Computed values

ilmenite-type ZnMnO<sub>3</sub> was studied in hybrid HSE06, quasi-harmonic to first order, at constant pressure, with the electrons' part, if any, where its C<sub>p</sub>(300 K) from HSE06 equals 92.5 J/(mol K).
Within hybrid HSE06, quasi-harmonic to first order, at constant pressure, with the electrons' part, if any, orthorhombic In<sub>4</sub>As<sub>3</sub>P [Pmm2] is found to have a C<sub>p</sub>(300 K) from HSE06 of 188.0 J/(mol K).